Computed values

PET-OMat-S (machine-learned potential) gives MgCdZn2Se2S2 in Cm, monoclinic a volume of the conventional unit cell of 386.0 Å³, a number of formula units Z of 2 and a volume per atom of 24.12 Å³.

DFT-r2SCAN predicts that Mg4AuAg2 in R-3m, rhombohedral has a unit-cell volume (hexagonal axes, Z = 3) of 411.3 Å³.

DFT-r2SCAN gives TiTaNb4Mn9Sn5 in I-4, tetragonal a volume of the conventional unit cell (Z = 2) of 665.2 Å³ and a volume per atom of 16.63 Å³.

PET-MAD (a learned potential that was trained on r2SCAN), at its own relaxed structure and not DFT's gives rock-salt barium sulfide in Fm-3m, cubic a cell volume V of 264.6 Å³ and a number of formula units Z of 4.

DFT-PBEsol gives MgZn3Te4 in P-4m2, tetragonal a unit-cell volume of 233.6 Å³ and a number of formula units Z of 1.

PBE+U predicts that NiMn6SnO12 in Cm, monoclinic has a volume of the unit cell of 427.2 Å³, a number of formula units Z of 2 and a volume per atom of 10.68 Å³.

DFT-r2SCAN gives Hf3Ti3In2 in Pmm2, orthorhombic a unit cell volume of 159.7 Å³, a number of formula units Z of 1 and a volume per atom of 19.97 Å³.

DFT-r2SCAN gives ErHP4O12 in P21/c, monoclinic a unit cell volume (72 atoms) of 909.4 Å³.

DFT-HSE06 gives L12 Ni3Co in Pm-3m a unit cell volume of 44.32 Å³ and a number of atoms in the cell of 4.

DFT-r2SCAN predicts that La2Al3GeH2 in P1 has a conventional cell volume of 147.1 Å³ and a number of atoms in the cell of 8.

DFT-r2SCAN gives Al4PAs2Sb in P3m1, trigonal a volume of the unit cell of 190.4 Å³, a number of formula units Z of 1 and a volume per atom of 23.80 Å³.

DFT-r2SCAN predicts that LiAgF3 in P21/c, monoclinic has a conventional cell volume (20 atoms) of 259.8 Å³ and a volume per atom of 12.99 Å³.

DFT-PBEsol gives ZrRuSe in F-43m, cubic a cell volume V (12 atoms) of 219.8 Å³.

PET-OMAD-S+D3(BJ) (machine-learned potential) gives arsenic triselenide (As2Se3) in R-3m, rhombohedral a conventional cell volume (hexagonal axes, Z = 3) of 318.2 Å³.

rSCAN predicts that B1 lead telluride has a conventional cell volume (8 atoms) of 278.7 Å³.

DFT-r2SCAN gives TlCaP3O9 in P-6c2, hexagonal a unit cell volume (28 atoms) of 433.2 Å³.